At the r2SCAN+rVV10 level, glassy As34Te66 (remark: a learned potential made the glass; this method failed its lab check; its conductivities tend to be low) shows a Allen-Feldman thermal conductivity (600 K) of 0.132 W/(m K).
According to r2SCAN+rVV10, glassy Si52B42C6 (ρ = 2.485 g/cm³) (remark: a learned potential made the glass; this method failed its lab check; its conductivities tend to be low) has a Allen-Feldman thermal conductivity (100 K) of 0.415 W/(m K), a Allen-Feldman thermal conductivity (150 K) of 0.589 W/(m K), a Allen-Feldman thermal conductivity (200 K) of 0.697 W/(m K), a Allen-Feldman thermal conductivity (250 K) of 0.766 W/(m K), a Allen-Feldman thermal conductivity (400 K) of 0.864 W/(m K) and a Allen-Feldman thermal conductivity (500 K) of 0.891 W/(m K).
At the r2SCAN+rVV10 level, glassy 80.5In2O3–16.5SnO2–3.1ZnO (mol%) (remark: a learned potential made the glass; this method failed its lab check; its conductivities tend to be low) shows a Allen-Feldman thermal conductivity (600 K) of 0.915 W/(m K).
At the r2SCAN+rVV10 level, glassy 61SiO2–39SrO (mol%) (remark: a learned potential made the glass; this method failed its lab check; its conductivities tend to be low) shows a Allen-Feldman thermal conductivity (100 K) of 0.363 W/(m K), a Allen-Feldman thermal conductivity (150 K) of 0.461 W/(m K), a Allen-Feldman thermal conductivity (200 K) of 0.526 W/(m K), a Allen-Feldman thermal conductivity (250 K) of 0.572 W/(m K), a Allen-Feldman thermal conductivity (400 K) of 0.655 W/(m K) and a Allen-Feldman thermal conductivity (500 K) of 0.686 W/(m K).
At the r2SCAN+rVV10 level, amorphous La40Hf33Al27 oxide (remark: a learned potential made the glass; this method failed its lab check; its conductivities tend to be low) shows a Allen-Feldman thermal conductivity (100 K) of 0.382 W/(m K), a Allen-Feldman thermal conductivity (150 K) of 0.525 W/(m K), a Allen-Feldman thermal conductivity (200 K) of 0.630 W/(m K), a Allen-Feldman thermal conductivity (250 K) of 0.704 W/(m K), a Allen-Feldman thermal conductivity (400 K) of 0.822 W/(m K) and a Allen-Feldman thermal conductivity (500 K) of 0.858 W/(m K).
At the r2SCAN+rVV10 level, glassy Si0.82Mg0.18O1.439N0.254 (remark: a learned potential made the glass; the cells have voids; this method failed its lab check; its conductivities tend to be low) shows a Allen-Feldman thermal conductivity (100 K) of 0.461 W/(m K), a Allen-Feldman thermal conductivity (150 K) of 0.667 W/(m K), a Allen-Feldman thermal conductivity (200 K) of 0.813 W/(m K), a Allen-Feldman thermal conductivity (250 K) of 0.918 W/(m K), a Allen-Feldman thermal conductivity (400 K) of 1.10 W/(m K) and a Allen-Feldman thermal conductivity (500 K) of 1.17 W/(m K).
According to r2SCAN+rVV10, glassy As29Ga18S53 (remark: a learned potential made the glass; this method failed its lab check; its conductivities tend to be low) has a Allen-Feldman thermal conductivity (600 K) of 0.232 W/(m K).
At the r2SCAN+rVV10 level, glassy 81TiO2–19Bi2O3 (mol%) (remark: a learned potential made the glass; this method failed its lab check; its conductivities tend to be low) shows a Allen-Feldman thermal conductivity (600 K) of 1.04 W/(m K).
At the r2SCAN+rVV10 level, glassy Hf0.68Ba0.19Al0.13O1.042N0.468 (remark: a learned potential made the glass; this method failed its lab check; its conductivities tend to be low) shows a Allen-Feldman thermal conductivity (600 K) of 0.727 W/(m K).
According to r2SCAN+rVV10, glassy 53.2ZnO–40.4SnO2–6.4Ga2O3 (mol%) (remark: a learned potential made the glass; this method failed its lab check; its conductivities tend to be low) has a Allen-Feldman thermal conductivity (600 K) of 0.949 W/(m K).
According to r2SCAN+rVV10, glassy 70SnO2–16SiO2–14ZnO (mol%) (remark: a learned potential made the glass; this method failed its lab check; its conductivities tend to be low) has a Allen-Feldman thermal conductivity (600 K) of 0.825 W/(m K).
According to r2SCAN+rVV10, glassy 23.5Nb2O5–34.6TiO2–22.2WO3–19.8ZrO2 (mol%) (remark: a learned potential made the glass; this method failed its lab check; its conductivities tend to be low) has a Allen-Feldman thermal conductivity (100 K) of 0.375 W/(m K), a Allen-Feldman thermal conductivity (150 K) of 0.516 W/(m K), a Allen-Feldman thermal conductivity (200 K) of 0.616 W/(m K), a Allen-Feldman thermal conductivity (250 K) of 0.688 W/(m K), a Allen-Feldman thermal conductivity (400 K) of 0.813 W/(m K) and a Allen-Feldman thermal conductivity (500 K) of 0.855 W/(m K).
At the r2SCAN+rVV10 level, glassy 59.7SiO2–29.8CaO–10.5La2O3 (mol%) (remark: a learned potential made the glass; this method failed its lab check; its conductivities tend to be low) shows a Allen-Feldman thermal conductivity (100 K) of 0.384 W/(m K), a Allen-Feldman thermal conductivity (150 K) of 0.507 W/(m K), a Allen-Feldman thermal conductivity (200 K) of 0.585 W/(m K), a Allen-Feldman thermal conductivity (250 K) of 0.640 W/(m K), a Allen-Feldman thermal conductivity (400 K) of 0.732 W/(m K) and a Allen-Feldman thermal conductivity (500 K) of 0.765 W/(m K).
At the r2SCAN+rVV10 level, glassy 53.8Al2O3–18.5ZrO2–16.9BaO–10.8SiO2 (mol%) (remark: a learned potential made the glass; this method failed its lab check; its conductivities tend to be low) shows a Allen-Feldman thermal conductivity (100 K) of 0.418 W/(m K), a Allen-Feldman thermal conductivity (150 K) of 0.623 W/(m K), a Allen-Feldman thermal conductivity (200 K) of 0.776 W/(m K), a Allen-Feldman thermal conductivity (250 K) of 0.888 W/(m K), a Allen-Feldman thermal conductivity (400 K) of 1.08 W/(m K) and a Allen-Feldman thermal conductivity (500 K) of 1.14 W/(m K).
According to r2SCAN+rVV10, amorphous Si37Al33La30 oxide (remark: a learned potential made the glass; this method failed its lab check; its conductivities tend to be low) has a Allen-Feldman thermal conductivity (600 K) of 0.851 W/(m K).
At the r2SCAN+rVV10 level, glassy 67.4HfO2–16.3La2O3–9.3SiO2–7BaO (mol%) (remark: a learned potential made the glass; this method failed its lab check; its conductivities tend to be low) shows a Allen-Feldman thermal conductivity (100 K) of 0.374 W/(m K), a Allen-Feldman thermal conductivity (150 K) of 0.497 W/(m K), a Allen-Feldman thermal conductivity (200 K) of 0.586 W/(m K), a Allen-Feldman thermal conductivity (250 K) of 0.649 W/(m K), a Allen-Feldman thermal conductivity (400 K) of 0.747 W/(m K) and a Allen-Feldman thermal conductivity (500 K) of 0.777 W/(m K).
According to r2SCAN+rVV10, amorphous Ge72La5Te23 oxide (remark: a learned potential made the glass; this method failed its lab check; its conductivities tend to be low) has a Allen-Feldman thermal conductivity (100 K) of 0.337 W/(m K), a Allen-Feldman thermal conductivity (150 K) of 0.427 W/(m K), a Allen-Feldman thermal conductivity (200 K) of 0.483 W/(m K), a Allen-Feldman thermal conductivity (250 K) of 0.521 W/(m K), a Allen-Feldman thermal conductivity (400 K) of 0.585 W/(m K) and a Allen-Feldman thermal conductivity (500 K) of 0.606 W/(m K).
At the r2SCAN+rVV10 level, amorphous Ge15Te46Se39 (remark: a learned potential made the glass; this method failed its lab check; its conductivities tend to be low) shows a Allen-Feldman thermal conductivity (600 K) of 0.127 W/(m K).
According to r2SCAN+rVV10, glassy As15Ge6S79 (remark: a learned potential made the glass; this method failed its lab check; its conductivities tend to be low) has a Allen-Feldman thermal conductivity (600 K) of 0.169 W/(m K).
According to r2SCAN+rVV10, glassy 83.5Al2O3–16.5SiO2 (mol%) (remark: a learned potential made the glass; this method failed its lab check; its conductivities tend to be low) has a Allen-Feldman thermal conductivity (600 K) of 1.89 W/(m K).
At the r2SCAN+rVV10 level, glassy 66.7SiO2–20K2O–8P2O5–5.3Na2O (mol%) (remark: a learned potential made the glass; this method failed its lab check; its conductivities tend to be low) shows a Allen-Feldman thermal conductivity (100 K) of 0.332 W/(m K), a Allen-Feldman thermal conductivity (150 K) of 0.415 W/(m K), a Allen-Feldman thermal conductivity (200 K) of 0.470 W/(m K), a Allen-Feldman thermal conductivity (250 K) of 0.510 W/(m K), a Allen-Feldman thermal conductivity (400 K) of 0.584 W/(m K) and a Allen-Feldman thermal conductivity (500 K) of 0.612 W/(m K).
At the r2SCAN+rVV10 level, glassy Ge23Sb23Se54 (remark: a learned potential made the glass; this method failed its lab check; its conductivities tend to be low) shows a Allen-Feldman thermal conductivity (600 K) of 0.162 W/(m K).
According to r2SCAN+rVV10, glassy 77ZrO2–5GeO2–18TeO2 (mol%) (remark: a learned potential made the glass; this method failed its lab check; its conductivities tend to be low) has a Allen-Feldman thermal conductivity (600 K) of 0.994 W/(m K).
According to r2SCAN+rVV10, amorphous Si12Se88 (remark: a learned potential made the glass; this method failed its lab check; its conductivities tend to be low) has a Allen-Feldman thermal conductivity (600 K) of 0.131 W/(m K).
According to r2SCAN+rVV10, amorphous Sn50In25Zn25 oxide (remark: a learned potential made the glass; this method failed its lab check; its conductivities tend to be low) has a Allen-Feldman thermal conductivity (100 K) of 0.443 W/(m K), a Allen-Feldman thermal conductivity (150 K) of 0.581 W/(m K), a Allen-Feldman thermal conductivity (200 K) of 0.676 W/(m K), a Allen-Feldman thermal conductivity (250 K) of 0.742 W/(m K), a Allen-Feldman thermal conductivity (400 K) of 0.845 W/(m K) and a Allen-Feldman thermal conductivity (500 K) of 0.875 W/(m K).
At the r2SCAN+rVV10 level, glassy Ge35Si26Se39 (remark: a learned potential made the glass; this method failed its lab check; its conductivities tend to be low) shows a Allen-Feldman thermal conductivity (600 K) of 0.228 W/(m K).
According to r2SCAN+rVV10, glassy 68.4SiO2–23Al2O3–8.6B2O3 (mol%) (remark: a learned potential made the glass; this method failed its lab check; its conductivities tend to be low) has a Allen-Feldman thermal conductivity (600 K) of 1.07 W/(m K).
At the r2SCAN+rVV10 level, glassy Ga27Ge5Se68 (remark: a learned potential made the glass; this method failed its lab check; its conductivities tend to be low) shows a Allen-Feldman thermal conductivity (600 K) of 0.172 W/(m K).
According to r2SCAN+rVV10, glassy Ge13Se56S31 (remark: a learned potential made the glass; this method failed its lab check; its conductivities tend to be low) has a Allen-Feldman thermal conductivity (600 K) of 0.126 W/(m K).
At the r2SCAN+rVV10 level, glassy Ge39Sb23S38 (remark: a learned potential made the glass; this method failed its lab check; its conductivities tend to be low) shows a Allen-Feldman thermal conductivity (600 K) of 0.204 W/(m K).
According to r2SCAN+rVV10, glassy Si12Te82Se6 (remark: a learned potential made the glass; this method failed its lab check; its conductivities tend to be low) has a Allen-Feldman thermal conductivity (600 K) of 0.121 W/(m K).
According to r2SCAN+rVV10, amorphous Ti37Hf32Al31 oxide (remark: a learned potential made the glass; this method failed its lab check; its conductivities tend to be low) has a Allen-Feldman thermal conductivity (100 K) of 0.405 W/(m K), a Allen-Feldman thermal conductivity (150 K) of 0.606 W/(m K), a Allen-Feldman thermal conductivity (200 K) of 0.765 W/(m K), a Allen-Feldman thermal conductivity (250 K) of 0.883 W/(m K), a Allen-Feldman thermal conductivity (400 K) of 1.08 W/(m K) and a Allen-Feldman thermal conductivity (500 K) of 1.15 W/(m K).